DFT (r2SCAN) run on AuRhNiSc (Pmmm, #47) (remark: metallic, and in good metals electrons carry most of the heat) finished: bulk over shear modulus = 2.17, longitudinal sound speed = 4.95 km/s, transverse sound speed = 2.65 km/s, mean sound speed = 2.96 km/s, Debye temperature = 358 K, minimum lattice thermal conductivity = 0.94 W/(m K)
r2SCAN+U run on MoFeLaBaO6 (Amm2, #38) finished: volume = 13.0 Å³ per atom
r2SCAN+rVV10 run on neptunium(III) chloride (Cmcm, #63) finished: electron mass (along c) = 33 m_e
hybrid DFT (HSE06) run on AuYOTe (P4/nmm, #129) finished: computed least direct gap = 1.47 eV, computed band gap with spin-orbit coupling = 1.21 eV, computed least direct gap with spin-orbit coupling = 1.26 eV
HSE06 with spin–orbit coupling run on MgAg6F8 (R-3, #148), holes (remark: The holes are so heavy that they may hop rather than move in bands, which the calculation assumes) finished: Seebeck coefficient at 300 K (doping 1e+18 per cm³) = 846 μV/K, Seebeck coefficient at 300 K (doping 1e+19 per cm³) = 648 μV/K, Seebeck coefficient at 300 K (doping 1e+20 per cm³) = 450 μV/K, Seebeck coefficient at 300 K (doping 1e+21 per cm³) = 250 μV/K
r2SCAN+U run on MnCoNiF6 (P42nm, #102) finished: formation energy = -2.54 eV per atom
DFT (r2SCAN) run on Ir8Sr3B6 (Fmmm, #69) finished: resistivity times mean free path along worst axis = 42.2 ×10⁻¹⁶ Ω m²
rVV10 run on Ta2HfTe6 (C2/m, #12), sheet, 2 layers finished: cleavage energy = 0.50 J/m²
r2SCAN+rVV10 with HSE06 band edges run on Ba3ThSe5S2 (Imm2), N on S's site finished: zero phonon line (electron capture at charge 0) = 1.38 eV, relaxation energy (electron capture at charge 0) = 0.79 eV, mean phonon energy (electron capture at charge 0) = 31 meV, lower bound on the Huang Rhys factor (electron capture at charge 0) = 25.9, classical barrier to nonradiative capture (electron capture at charge 0) = 0.11 eV, emission peak if radiative (electron capture at charge 0) = 0.59 eV
DFT (r2SCAN) run on Ga2Li (P6222, #180) finished: magnetic moment = 0.00 μB per atom
DFT (r2SCAN) run on NpSr2Cs2O6 (C2/m, #12) finished: energy above hull = 21 meV/atom, cohesive energy = 5.18 eV/atom, density = 5.46 g/cm³, formation energy with spin-orbit coupling = -2.813 eV/atom
r2SCAN+rVV10 with HSE06 band edges run on BiMgBa2Sb (Cmc21, #36), O_{Bi} center finished: emission width at 300 K (hole capture at charge 0) = 0.32 eV
r2SCAN+rVV10 run on CeLa3K3S8 (R-3m, #166) finished: energy above hull = 39 meV/atom, cohesive energy = 5.11 eV/atom, density = 3.42 g/cm³
r2SCAN+U run on MnHfAs2O8 (I-4m2, #119) finished: distance to the next valence band of its spin = 0.58 eV
DFT (r2SCAN) run on Yb4Rh7As6 (Im-3m) finished: electrons per atom (filled shells, Yb 5d) = 2.0, electrons per atom (filled shells, Yb 4f) = 13.6, band centre from the Fermi level (filled shells, Yb 4f) = -0.59 eV, electrons per atom (filled shells, Rh 4d) = 8.3, band centre from the Fermi level (filled shells, Rh 4d) = -2.84 eV, electrons per atom (filled shells, As 4s) = 1.4
vdW-DF-cx run on InFe5 (Cmmm, #65) (remark: doubtful: it includes the strain energy of another functional's geometry) finished: formation energy = 0.19 eV per atom
r2SCAN+rVV10 run on ordered GaSb0.25As0.75 (P-43m, #215), self-trapped electron (remark: no self-trapped carrier was found) finished: trapping energy = 0.00 eV
r2SCAN+DMFT at 600 K with a fixed double counting run on Y6Ir5 (Immm) finished: magnetic ions' share of the states at the poorer edge of the gap by DMFT, taken as 0 if there is no gap or a wide band sets it = 0.00 %
DFT (r2SCAN) run on Fe4HfMg (F-43m, #216) finished: absorption of a small sphere in water (400 to 700 nm) = 16 μm²/μm³, absorption of a small sphere in water (700 to 1350 nm) = 4.7 μm²/μm³
DFT (r2SCAN) run on Ga2Ge2O7 (P21/c, #14) finished: electrons per atom (filled shells, Ga 4s) = 0.5, band centre from the valence band top (filled shells, Ga 4s) = -5.78 eV, electrons per atom (filled shells, Ga 4p) = 0.7, band centre from the valence band top (filled shells, Ga 4p) = -3.49 eV, electrons per atom (filled shells, Ge 4s) = 0.5, band centre from the valence band top (filled shells, Ge 4s) = -7.33 eV
PBE0 run on aluminium nitride, (H_{i}–Sc_{Al}) defect complex finished: binding energy (positive if they attract) (Sc_Al(0) + H_i(+1) → Sc_Al–H_i(+1)) = 0.46 eV, binding energy (positive if they attract) (Sc_Al(0) + H_i(-1) → Sc_Al–H_i(-1)) = 0.52 eV
DFT (r2SCAN) run on hexagonal SnNi3, -0.8% biaxial strain in the (10-10) plane finished: lowest optical phonon at the zone centre (negative if imaginary) = 101.9 cm⁻¹
PET-OMat-S (machine-learned potential) run on SnHf3Cd4O12 (P-1, #2), +1.5% uniaxial strain along [001] finished: energy relative to the unstrained cell = 2.026 meV/atom, uniaxial stress, positive in tension = 3.351 GPa
r2SCAN+U+rVV10 run on RbTlFeBr4 (P21) finished: nearest neighbours (Fe–Br) = 2.42 Å, nearest neighbours (Tl–Br) = 3.32 Å, nearest neighbours (Rb–Br) = 3.37 Å